First-principles data

WAlO4 (space group Cmmm, No. 65) was studied in vdW-DF3-opt2 (remark: doubtful: it includes the strain energy of another functional's geometry), where its E − E(C2/m) equals 41.31 meV atom⁻¹.